K2Cu3(SeO3)4 (P-1, No. 2)
functional: DFT (r2SCAN)
magnetic moment: 0.00 μB/formula unit